Simulation summary

YIn (Pnma) was studied in r2SCAN, where its formation energy equals -0.58 eV per atom.

Within r2SCAN, Y7AgS5 (Cmcm) is found to have a formation energy of -1.82 eV per atom.

CoPd2 (Pnma, No. 62) was studied in r2SCAN, where its formation energy equals 0.01 eV per atom.

Cu2MgGeS2Se2 (C2, No. 5) was studied in HSE06, where its formation energy equals -0.67 eV per atom.

Zr2TiNi3PdAs4 (Pm) was studied in r2SCAN, where its formation energy equals -0.81 eV per atom.

Within r2SCAN, La3Zn3Si2 (Cmcm) is found to have a formation energy of -0.59 eV per atom.

MnAlBr5 (C2/c, No. 15) was studied in r²SCAN+U+rVV10, where its formation energy equals -1.18 eV per atom.

UPt2Al3 (P6/mmm, No. 191) was studied in PBEsol (remark: not the ground state), where its formation energy equals -0.69 eV per atom.

GaAlP2 (P-4m2, No. 115) was studied in r²SCAN+rVV10, where its formation energy equals -0.62 eV per atom.

LaIr3Si7 (R-3c) was studied in r2SCAN, where its formation energy equals -0.70 eV per atom.

Ba3Th3Cu6Sb8 (R3, No. 146) was studied in r²SCAN+rVV10, where its formation energy equals -0.76 eV per atom.

half-Heusler UNiSn was studied in r2SCAN, where its formation energy equals -0.37 eV per atom.

Y2AgAuTe (P-6m2, No. 187) was studied in MACE-MPA-0 (machine-learned potential), where its formation energy equals -0.84 eV per atom.

Within r²SCAN+rVV10, Cs3NpPu2Se6 (C2/m, No. 12) is found to have a formation energy of -1.82 eV per atom.

TiIr2Al (I4/mmm, No. 139) was studied in PBEsol, where its formation energy equals -0.97 eV per atom.

Within PBE0, CsGdZnTe3 (Cmcm) is found to have a formation energy of -1.31 eV per atom.